Simulation summary

- K$_3$LuSi$_2$O$_6$(OH)$_2$ [No. 2]: r²SCAN ρ 3.76 g/cm3, ΔE vs. competing phases -3 meV per atom, cohesive energy 5.31 eV/atom
- nickel beryllide (NiBe) [No. 221]: GGA-PBEsol ρ 6.52 g/cm3, DOS at the Fermi level 0.57 per eV per atom; vs experiment: density = 6.252 g/cm³ (X-ray density)